Ba<sub>3</sub>HfMn<sub>2</sub>O<sub>9</sub> (#156) | SevenNet-l3i5 (machine-learned potential) | unit cell volume: 201.2 Å³ | number of formula units Z: 1
InGeSbO6 (P42nm) | HSE06 hybrid DFT | volume of the conventional unit cell (Z = 2): 200.0 Å³
La<sub>3</sub>Cd<sub>2</sub>Sn<sub>2</sub> (#71) | AM05 | volume of the unit cell: 416.6 Å³ | number of formula units Z: 2 | volume per atom: 29.76 Å³
Pt5CuP (P4/mmm) | DFT (PBEsol) | unit cell volume: 101.9 Å³ | number of atoms in the cell: 7 | volume per atom: 14.55 Å³
KLaO2 (R-3m) | r2SCAN meta-GGA | unit cell volume (hexagonal axes, 12 atoms): 223.2 Å³
Ca5Mg (P-6m2) | HSE06 hybrid DFT | unit cell volume (6 atoms): 245.9 Å³
NbNO (#109) | SevenNet-l3i5+D3(BJ) (machine-learned potential) | volume of the unit cell (12 atoms): 160.7 Å³ | volume per atom: 13.39 Å³
InTe (R3m) | DFT-LDA | volume of the conventional unit cell (hexagonal axes, 12 atoms): 397.9 Å³
Zr2Ir2Ge (C2/c) | r2SCAN meta-GGA | unit-cell volume: 352.0 Å³ | number of atoms in the cell: 20
CdPo (#216) | r2SCAN meta-GGA | unit cell volume: 307.9 Å³ | number of formula units Z: 4 | volume per atom: 38.49 Å³
SrLaAlO<sub>4</sub> (#19) | HSE06 hybrid DFT | unit cell volume: 401.0 Å³ | number of formula units Z: 4
Mg<sub>2</sub>IrPd (#123) | r2SCAN meta-GGA | unit cell volume (4 atoms): 60.32 Å³